{"formula": "Ir₂ZnGa", "sg": "P4/mmm", "xc": "DFT-PBEsol", "lowest optical phonon at the zone centre (negative if imaginary) [cm⁻¹]": 97.02, "resistivity from phonons at 300 K (in the basal plane) [μΩ cm]": 3.038, "resistivity from phonons at 300 K (along c) [μΩ cm]": 3.284, "electron-phonon coupling constant λ": 0.122, "electrons' mean free path at 300 K [nm]": 36.79}
{"formula": "post-perovskite MgSiO₃", "xc": "DFT-PBEsol", "lowest optical phonon at the zone centre (negative if imaginary) [cm⁻¹]": 208.8, "mean lattice thermal conductivity at 300 K [W/(m K)]": 16.58, "mean lattice thermal conductivity at 300 K with a single isotope of each element [W/(m K)]": 16.87, "lab value": "MgSiO3 (enstatite, Pbca): thermal conductivity 4.47 W/(m K) (293 K)"}
{"formula": "P2S3", "sg": "P21/c", "xc": "r2SCAN+D3(BJ)", "lowest optical phonon at the zone centre (negative if imaginary) [cm⁻¹]": 21.03}
{"formula": "CuCo₂Al₃", "sg": "P4/mmm", "case": "at the lattice parameters of AgCo₂Al₃", "xc": "PET-OMat-S (machine-learned potential)", "lowest optical phonon at the zone centre (negative if imaginary) [cm⁻¹]": 87.72}
{"formula": "CaClI", "sg": "C2/m", "case": "-3% strain applied along the [001] axis", "xc": "PBEsol+D3", "lowest optical phonon at the zone centre (negative if imaginary) [cm⁻¹]": 42.64}
{"formula": "Ca₄N₂ClI", "sg": "R3̄m", "case": "under biaxial strain of +1.2% in the (112̄0) plane", "xc": "DFT-PBEsol", "lowest optical phonon at the zone centre (negative if imaginary) [cm⁻¹]": 59.95}
{"formula": "GaAl₃SbAs₃", "sg": "R3m", "case": "uniaxial [11̄00] strain of -3.6%, laterally clamped", "xc": "PET-OMAD-S (machine-learned potential)", "lowest optical phonon at the zone centre (negative if imaginary) [cm⁻¹]": 41.57}
{"formula": "powellite (CaMoO₄)", "case": "uniaxial [110] strain of +3%, laterally clamped", "xc": "DFT-r2SCAN", "lowest optical phonon at the zone centre (negative if imaginary) [cm⁻¹]": 116.9}
{"formula": "Ca₂ZnWO₆", "sg": "I4/m", "xc": "DFT-r2SCAN", "lowest optical phonon at the zone centre (negative if imaginary) [cm⁻¹]": -139.2, "mean electronic relative permittivity": 4.494, "long-wavelength refractive index (mean over directions)": 2.120}
{"formula": "wurtzite GaP", "sg": "P6₃mc", "case": "under biaxial strain of -0.75% in the (101̄0) plane", "xc": "DFT-PBEsol", "lowest optical phonon at the zone centre (negative if imaginary) [cm⁻¹]": 72.13}
{"formula": "Li₃TaO₄", "sg": "C2/m", "case": "under biaxial strain of -1% in the (001) plane", "xc": "DFT-r2SCAN", "lowest optical phonon at the zone centre (negative if imaginary) [cm⁻¹]": 111.6, "mean electronic relative permittivity": 3.735, "long-wavelength refractive index (mean over directions)": 1.933}
{"formula": "Cs₃Ag₃Sb₂", "sg": "R3̄m", "xc": "DFT-PBEsol", "lowest optical phonon at the zone centre (negative if imaginary) [cm⁻¹]": 25.51, "mean electronic relative permittivity": 7.729, "long-wavelength refractive index (mean over directions)": 2.780}
{"formula": "Fe₃Cu₄Ga", "sg": "P4/mmm", "xc": "DFT-PBEsol", "lowest optical phonon at the zone centre (negative if imaginary) [cm⁻¹]": 128.3}
{"formula": "In3S2", "sg": "R-3m", "xc": "DFT-PBEsol", "lowest optical phonon at the zone centre (negative if imaginary) [cm⁻¹]": 52.20}
{"formula": "AuPbBi", "sg": "F-43m", "xc": "MACE-MPA-0 (machine-learned potential)", "lowest optical phonon at the zone centre (negative if imaginary) [cm⁻¹]": 63.40}
{"formula": "Ti2VMoN2", "sg": "Imm2", "case": "-3% uniaxial strain along [001]", "xc": "DFT-PBEsol", "lowest optical phonon at the zone centre (negative if imaginary) [cm⁻¹]": 171.4}
{"formula": "Hf₈NiCu₃", "sg": "P4/mmm", "xc": "PET-OMat-S (machine-learned potential)", "lowest optical phonon at the zone centre (negative if imaginary) [cm⁻¹]": 32.68}
{"formula": "Hg₂Zn₃Se₄Te", "sg": "R3m", "case": "4 GPa", "xc": "DFT-PBEsol", "lowest optical phonon at the zone centre (negative if imaginary) [cm⁻¹]": 10.42}
{"formula": "ScPtNi₂", "sg": "P4/mmm", "case": "10 GPa", "xc": "DFT-r2SCAN", "lowest optical phonon at the zone centre (negative if imaginary) [cm⁻¹]": 172.0}
{"formula": "Cs2MgH4", "sg": "I4/mmm", "case": "+1.6% uniaxial strain along [100]", "xc": "DFT-HSE06", "lowest optical phonon at the zone centre (negative if imaginary) [cm⁻¹]": 59.90}
{"formula": "Rb₂AcLaSe₄", "sg": "P2/m", "xc": "DFT-PBEsol", "lowest optical phonon at the zone centre (negative if imaginary) [cm⁻¹]": 48.45, "mean electronic relative permittivity": 5.187, "long-wavelength refractive index (mean over directions)": 2.277}
{"formula": "Sn₃Si₅GeC₃", "sg": "Cm", "case": "(001) biaxial strain, ε∥ = +3%, ε⊥ = 0", "xc": "PET-OMAD-S (machine-learned potential)", "lowest optical phonon at the zone centre (negative if imaginary) [cm⁻¹]": 99.60}
{"formula": "BaPdSnSi₂", "sg": "I4mm", "xc": "DFT-PBEsol", "lowest optical phonon at the zone centre (negative if imaginary) [cm⁻¹]": 85.14}
{"formula": "MgPdO₃", "sg": "P6₃/mmc", "xc": "DFT-PBEsol", "lowest optical phonon at the zone centre (negative if imaginary) [cm⁻¹]": -129.8, "mean electronic relative permittivity": 4.317, "long-wavelength refractive index (mean over directions)": 2.078}